First-principles data

At the LDA level, PtRuLa2Si6 in Amm2 shows a cell volume (Z = 2) of 352.4 Å³.
At the LDA level, CdP2 in P-3m1 (remark: doubtful: it relaxed to a cell whose proportions differ from the given one's by over 8%) shows a cell volume (3 atoms) of 58.78 Å³ and a volume per atom of 19.59 Å³.
At the PET-OMat-S (machine-learned potential) level, Y2VPO8 in I-4m2 shows a cell volume (Z = 2) of 312.8 Å³ and a volume per atom of 13.03 Å³.
At the r²SCAN level, Al4PtNiIr4Mn2Ti4 in I-42m shows a cell volume (32 atoms) of 436.1 Å³.
According to MACE-MPA-0 (machine-learned potential), ZnPd2Ti3 in P4mm (remark: doubtful: it relaxed to a cell whose proportions differ from the given one's by over 8%) has a cell volume of 94.84 Å³ and a number of formula units Z of 1.
According to MACE-MPA-0+D3(BJ) (machine-learned potential), Zn6S2Te3Se in P1 has a cell volume of 289.6 Å³ and a number of atoms in the cell of 12.
According to PBE, Rh2NiCuF12 in P-1 has a cell volume of 201.4 Å³, a number of formula units Z of 1 and a volume per atom of 12.59 Å³.
At the r²SCAN level, rock-salt HgSe in Fm-3m shows a cell volume of 189.0 Å³, a number of atoms in the cell of 8 and a volume per atom of 23.62 Å³.